First-principles data

formula & space group & method & result \\
\hline
AlZnMg$_2$ & P6$_3$/mmc, No. 194 & DFT (PBEsol) & volume of the unit cell 151.4 Å³; number of atoms in the cell 8; volume per atom 18.93 Å³ \\
CdAs$_2$ & I4$_1$22, No. 98 & DFT-LDA & volume of the unit cell (12 atoms) 288.7 Å³ \\
Ca4Bi2Se & Pbam & r2SCAN+rVV10 & unit cell volume (14 atoms) 459.1 Å³ \\
PtMgSi & P4/nmm, No. 129 & PET-OMAD-S (machine-learned potential) & unit cell volume (6 atoms) 103.8 Å³ \\
CrFe3Co8 & Cm & MACE-MPA-0 (machine-learned potential) & cell volume 267.4 Å³; number of atoms in the cell 24 \\
SnPb$_3$Te$_4$ & R$\bar{3}$m, No. 166 & MACE-MPA-0 (machine-learned potential) & unit cell volume (hexagonal axes) 834.4 Å³; number of atoms in the cell 24; volume per atom 34.77 Å³ \\
Co$_2$Fe$_2$VMnSi$_2$ & P$\bar{4}$m2, No. 115 & PET-OMat-S (machine-learned potential) & conventional cell volume 89.00 Å³; number of formula units Z 1; volume per atom 11.12 Å³ \\
CuPdTi$_4$ & P4/mmm, No. 123 & DFT (PBEsol) & unit-cell volume 91.45 Å³; number of atoms in the cell 6; volume per atom 15.24 Å³ \\